SnGeSe3 [P2_1/c, no. 14] by rVV10 => cell volume 569.8 Å³, number of formula units Z 4